With r2SCAN+rVV10, we obtain for the monoclinic Bi1 Ga1 In2 S6(20-1) surface [No. 11] (S-terminated, with BiS beneath) a calculated forbidden gap width at the crystal surface of 1.23 eV. With r2SCAN+U, we obtain for the rhombohedral C2 Mg1 Mn1 O6(01-12) surface [No. 148] (terminated by a half-occupied layer of O, with a half-occupied layer of C2O2, a half-occupied layer of O and MgMn beneath) a calculated forbidden gap width at the crystal surface of 4.51 eV. With DFT-r2SCAN, we obtain for the calcium-ferrite-type CaGa2O4(101) surface (terminated by O (out of GaO), with O, Ga (out of GaO) and Ca beneath) a calculated forbidden gap width at the crystal surface of 2.44 eV.